DFT results

Crystal	Space group	Method	Remark	Result
C14H10BrNO2	P-1, no. 2	r2SCAN+rVV10	-	cell volume V (Z = 2) 556.1 Å³
Heusler Ni2MnSn	Fm-3m	revPBE+D3	D3 may have made this false	volume of the unit cell (Z = 4) 213.1 Å³
Zr2Tl2C	P-3m1	r²SCAN	-	conventional cell volume (5 atoms) 99.80 Å³; volume per atom 19.96 Å³
LaCuAl6	P4/mmm, no. 123	LDA	-	volume of the unit cell (8 atoms) 147.6 Å³
Ta2Mo2O11	R-3m, no. 166	r2SCAN+rVV10	-	volume of the unit cell (hexagonal axes, Z = 3) 686.2 Å³
ordered Sn0.25Ge0.75Se2	P-4, no. 81	GGA-PBEsol	-	cell volume 333.0 Å³; number of atoms in the cell 12
Ca3P2	P-3m1, no. 164	GGA-PBEsol	-	unit cell volume 126.2 Å³; number of formula units Z 1
KAu3S2	R-3m	MACE-MPA-0 (machine-learned potential)	-	unit cell volume (hexagonal axes, 18 atoms) 408.8 Å³
HfNbTi2C4	Pmm2	HSE06	-	unit cell volume 87.02 Å³; number of formula units Z 1
Sr2TiSnO6	P4/mmm, no. 123	GGA-PBEsol	-	volume of the conventional unit cell 125.9 Å³; number of formula units Z 1
CaRuPtSi2	I-4m2, no. 119	MS1	-	unit cell volume (Z = 2) 167.8 Å³
goethite (FeO(OH))	Pnma	r2SCAN+rVV10	-	unit-cell volume (16 atoms) 136.6 Å³
Pb3Bi	Cmcm	r²SCAN	-	unit cell volume (16 atoms) 511.5 Å³
Ga2AlN3	P3m1, no. 156	MACE-MPA-0 (machine-learned potential)	-	unit-cell volume (12 atoms) 136.2 Å³
ordered Ba0.25Ca0.75S	Cmmm, no. 65	r²SCAN	-	unit cell volume 411.2 Å³; number of atoms in the cell 16; volume per atom 25.70 Å³
H-phase Ti2AlN	-	BEEF-vdW	-	unit-cell volume (8 atoms) 105.7 Å³; volume per atom 13.21 Å³
Sr2CoCuP2	P-6m2, no. 187	MACE-MPA-0 (machine-learned potential)	-	cell volume (6 atoms) 123.4 Å³; volume per atom 20.57 Å³
BaSrPd2P2	P-3m1	LDA	-	unit cell volume 131.8 Å³; number of atoms in the cell 6; volume per atom 21.97 Å³
MgAg3	I4/mmm	r2SCAN+D3(BJ)	-	cell volume V 136.0 Å³; number of formula units Z 2
AgScTe2	P3m1, no. 156	r2SCAN+rVV10	-	unit cell volume (Z = 1) 115.0 Å³
UHf2B6	P6/mmm, no. 191	GGA-PBE	-	unit-cell volume 93.33 Å³; number of formula units Z 1
rhombohedral BiFeO3	R3c, no. 161	r2SCAN+U	-	cell volume (hexagonal axes, Z = 6) 375.9 Å³
BeCu2SiTeSe3	Cm, no. 8	PET-OMat-S (machine-learned potential)	-	unit-cell volume (16 atoms) 342.8 Å³
BiRuFe2O6	R3, no. 146	SevenNet-l3i5 (machine-learned potential)	-	volume of the conventional unit cell (hexagonal axes) 368.6 Å³; number of atoms in the cell 30; volume per atom 12.29 Å³